We ran strained cells' levels (r2SCAN, without spin-orbit coupling) on chalcopyrite ZnGeAs<sub>2</sub> (temperature: 600, bands: hse06, carriers: electrons, doping: 19) and found that its electron deformation potential is 7.9 eV.
When rhombohedral SbSiTe3 (R-3) (temperature: 300, bands: hse06, carriers: electrons, doping: 19) is calculated with strained cells' levels (r2SCAN, without spin-orbit coupling), the electron deformation potential is 4.6 eV.
When orthorhombic MgCdSb<sub>4</sub> (F222) (temperature: 600, bands: hse06, carriers: electrons, doping: 19) is calculated with strained cells' levels (r2SCAN, without spin-orbit coupling), the electron deformation potential is 3.3 eV.
We ran strained cells' levels (r2SCAN, without spin-orbit coupling) on chalcopyrite CdSiAs<sub>2</sub> and found that its electron deformation potential is 8.0 eV.
When orthorhombic Mg<sub>3</sub>CdSb<sub>8</sub> (C222) (temperature: 900, bands: hse06, carriers: electrons, doping: 19) is calculated with strained cells' levels (r2SCAN, without spin-orbit coupling), the electron deformation potential is 2.5 eV.
When Ge2Te3 (P-31m) (temperature: 600, bands: hse06, carriers: electrons, doping: 19) is calculated with strained cells' levels (r2SCAN, without spin-orbit coupling), the electron deformation potential is 2.3 eV.
When tetragonal NaAgGa<sub>2</sub>O<sub>4</sub> (I-4) is calculated with strained cells' levels (r2SCAN, without spin-orbit coupling), the electron deformation potential is 2.6 eV.